Computed values

| crystal | space group | functional | magnetic moment per formula unit [μB] |
|---|---|---|---|
| Zn₂GaO₂N | Cmc2₁, No. 36 | HSE06 | 0.00 |